Calculated properties

- NbVIr10 [#12]: PET-MAD-S 1.6 (machine-learned potential) volume of the unit cell (Z = 2) 344.6 Å³
- PtSnWSe6 [#156]: rev-vdW-DF2 unit cell volume (9 atoms) 205.9 Å³
- dinickel trioxide (Ni2O3) [#12]: r2SCAN+U volume of the conventional unit cell (20 atoms) 191.2 Å³
- spinel silver tungsten oxide: r2SCAN+rVV10 volume of the conventional unit cell 800.8 Å³, number of atoms in the cell 56, volume per atom 14.30 Å³
- HfGeAs [#129]: r2SCAN cell volume V 110.7 Å³, number of atoms in the cell 6
- Nb4AsP3 [#5]: LDA unit-cell volume (16 atoms) 252.6 Å³
- PdNiCuSn [#119]: PBEsol unit cell volume 111.7 Å³, number of formula units Z 2
- Na2TiTeO6 [R-3]: HSE06 volume of the conventional unit cell (hexagonal axes, 30 atoms) 327.6 Å³, volume per atom 10.92 Å³
- GaSn [#194]: PET-MAD-S 1.6 (machine-learned potential) conventional cell volume 96.38 Å³, number of formula units Z 2
- Ti2CSn MAX phase [P63/mmc]: r2SCAN unit-cell volume 119.1 Å³, number of atoms in the cell 8
- wurtzite aluminium antimonide: vdW-DF-cx unit cell volume (Z = 2) 118.1 Å³
- Gd3In5O12 [#230]: r2SCAN cell volume (Z = 8) 2243 Å³, volume per atom 14.02 Å³
- Zn3SnGeTe5 [#160]: r2SCAN+rVV10 cell volume (hexagonal axes, Z = 3) 871.5 Å³, volume per atom 29.05 Å³
- KZn4P3 [#166]: PBEsol unit cell volume (hexagonal axes) 466.9 Å³, number of formula units Z 3
- SrIrPt [#74]: r2SCAN unit-cell volume 232.7 Å³, number of atoms in the cell 12
- SnTi3S8 [#81]: GFN1-xTB (tight binding) (remark: doubtful: it relaxed to a cell whose proportions differ from the given one's by over 8%) cell volume (Z = 1) 252.5 Å³
- zincblende gallium monophosphide: r2SCAN+rVV10 unit cell volume 160.7 Å³, number of atoms in the cell 8, volume per atom 20.09 Å³
- Na2YBiTe4 [#10]: r2SCAN cell volume 259.7 Å³, number of formula units Z 1
- Nb6Fe7 [#166]: SevenNet-l3i5 (machine-learned potential) unit cell volume (hexagonal axes) 555.1 Å³, number of atoms in the cell 39
- PdIn [Pm-3m]: RPBE unit cell volume (Z = 1) 37.26 Å³
- BiSbTe2S [#10]: LDA conventional cell volume 290.1 Å³, number of atoms in the cell 10, volume per atom 29.01 Å³
- MgZn5S4Se2 [#156]: HSE06 cell volume V 257.7 Å³, number of formula units Z 1
- BaMgIn3 [I-4m2]: LDA conventional cell volume 274.3 Å³, number of formula units Z 2, volume per atom 27.43 Å³
- GaAl2PAs2 [Imm2]: GFN1-xTB (tight binding) unit cell volume 264.8 Å³, number of atoms in the cell 12
- Ag2Ir2O5 [#25]: r2SCAN volume of the unit cell 869.8 Å³, number of formula units Z 8, volume per atom 12.08 Å³
- TiNbGe2Si2 [F222]: BEEF-vdW unit cell volume (24 atoms) 367.7 Å³, volume per atom 15.32 Å³
- cubic HfO2 [Fm-3m]: LDA unit cell volume 123.9 Å³, number of atoms in the cell 12
- Ba2CaSr3F6 [#12]: optPBE-vdW cell volume V (24 atoms) 640.4 Å³
- antifluorite disodium telluride: r2SCAN unit-cell volume (12 atoms) 383.6 Å³
- LaBiSnS5 [#55]: r2SCAN+rVV10 unit cell volume 747.5 Å³, number of formula units Z 4
- Mo5Cr [#12]: r2SCAN volume of the conventional unit cell 180.3 Å³, number of formula units Z 2
- Ti7C3N4 [#160]: PET-MAD-S 1.6 (machine-learned potential) volume of the conventional unit cell (hexagonal axes) 413.2 Å³, number of atoms in the cell 42